Computed values

W-Ag-Cu-Al compound W$_{2}$AgCuAl$_{8}$ (P312)
functional: hybrid DFT (HSE06)
calculated energy gap: 0.00 eV

CaC$_{2}$N$_{2}$Se$_{2}$ (C2/c), +3.6% uniaxial strain along [010]
functional: hybrid DFT (HSE06)
V/N: 19.4 Å³/atom